Calculated properties

Formula; Symmetry; System; Method; Result
Tc₃Ir; No. 194; -; r2SCAN; "4d-projected electron count per Tc site in the occupied bands 6.0; Tc 4d-band center vs. E_F (occupied states) -2.84 eV; 5d-projected electron count per Ir site in the occupied bands 7.8; Ir 5d-band center vs. E_F (occupied states) -3.48 eV"
Cr3Si-type V₃Ni; -; [111] axis strained uniaxially by -3%; MEAM (force field); V/N 13 Å^3/atom
calcite-type magnesium carbonate; -; (0001)-plane biaxial strain: -1.5%; GLLB-SC; calculated bandgap 8.4 eV
La₂O₂(O₂); No. 12; -; r2SCAN; "wavenumber ν̃ of the most intense IR line 233 cm^-1; integrated intensity of the strongest infrared absorption band 1208 km/mol; infrared intensity sum 4062 km/mol; maximum polar LO phonon wavenumber 537 cm^-1"
thulium(III) sulfide (Tm₂S₃); No. 167; calculated at 300 K; r2SCAN; "50% quantile of the κ_L-weighted phonon frequency distribution 36 cm^-1; 90% quantile of the κ_L-weighted phonon frequency distribution 101 cm^-1"
Bi₂InO₄F; No. 12; -; RPA@r2SCAN; formation energy from the elements -1.7 eV/atom
Y₄RuCu₂Zn; No. 166; -; r2SCAN; "bare conduction-electron plasma energy E_p 4.34 eV; smallest eigenvalue of the unscreened plasma frequency tensor 4.28 eV; lowest plasmon energy ħω_pl 12.52 eV; negative of the ratio of the real to the imaginary part of the permittivity at 633 nm 0.09; total solar absorptance of an opaque surface 43 %; luminous transmittance of a 10 nm thick film 35 %"
KZnP; P63/mmc; -; r2SCAN; "hole effective mass in the ab plane 0.31 mₑ; hole effective mass along c 7.2 mₑ"
Y2MgRh4P3; P-4m2; -; r2SCAN; product of resistivity and electron mean free path along the least favourable axis 24.6 ×10⁻¹⁶ Ω m²
rock-salt barium oxide; No. 225; -; full matrix elements in PBEsol, on HSE06's bands; "electron mobility calculated with full electron–phonon matrix elements 45 cm²/(V s); full-matrix-element hole mobility 11 cm²/(V s)"
HfP₂S₆; No. 146; -; r2SCAN+rVV10; "exfoliation energy (E_exf) 14.9 meV/Å^2; layer exfoliation energy (ΔE_exf) 53 meV/atom; monolayer ionization potential 6.77 eV"
MnPtTeO₆; No. 163; calculated at 300 K; r2SCAN+U; "third-order force as a percentage of the second-order force for classical thermal displacements 12; Γ_4ph as a percentage of Γ_total for heat-carrying phonons 5; percentage contribution of tunneling to thermal conductivity 2"